DFT results

MACE-MPA-0 (machine-learned potential) predicts that cubic RhNi7 in Fm-3m, no. 225 has a unit cell volume of 366.4 Å³ and a number of formula units Z of 4.
rev-vdW-DF2 gives rhombohedral Cd2Zn3SeTe4 in R3m, no. 160 a unit cell volume (hexagonal axes, 30 atoms) of 925.4 Å³.
DFT-r2SCAN gives monoclinic K2Na2ThS4 in C2/m, no. 12 a unit cell volume of 541.4 Å³ and a number of formula units Z of 2.
PET-OMat-S+D3(BJ) (machine-learned potential) gives In5Al3P4Sb4 in R3m a unit cell volume (hexagonal axes) of 1337 Å³ and a number of formula units Z of 3.